Simulation summary

[r2SCAN+rVV10] MgPtTe in F-43m, #216: magnetic moment = 0.00 μB/formula unit
[r2SCAN meta-GGA] SrCa2BiN in P4/mmm: net magnetic moment = 0.00 μB per formula unit